formula	space group	method	result
ZnNiSnF6	P312	r2SCAN+U	cell volume 124.7 Å³; number of formula units Z 1
W2HfSi2C5	P3m1	DFT (r2SCAN)	cell volume 124.5 Å³; number of atoms in the cell 10; volume per atom 12.45 Å³
PbCrO(BO3)	Pnma, orthorhombic	r2SCAN+U	cell volume 341.9 Å³; number of formula units Z 4
Pt8GaAlGe6	Pm, monoclinic	DFT (r2SCAN)	cell volume 259.4 Å³; number of formula units Z 1
Hf2O	Pnnm, orthorhombic	DFT (r2SCAN)	cell volume (6 atoms) 91.43 Å³
PtAg5	P-62m	TM	cell volume (6 atoms) 98.71 Å³
GeSiTe3	P21/c, monoclinic	DFT (r2SCAN)	cell volume (20 atoms) 727.8 Å³
Na2TaCl6	P21/c, monoclinic	r2SCAN+rVV10	cell volume 424.8 Å³; number of formula units Z 2
Mg4IrCu	I422	PET-OMAD-S (machine-learned potential)	cell volume (12 atoms) 213.8 Å³; volume per atom 17.82 Å³
Cd8Si8Sb15As	C2, monoclinic	HSEsol	cell volume 1850 Å³; number of formula units Z 2
Sr4RuN4	C2/c, monoclinic	SevenNet-0 (machine-learned potential)	cell volume (Z = 4) 681.8 Å³; volume per atom 18.94 Å³
beta-molybdenum diboride	-	PET-OMat-S (machine-learned potential)	cell volume (hexagonal axes) 165.5 Å³; number of atoms in the cell 18; volume per atom 9.197 Å³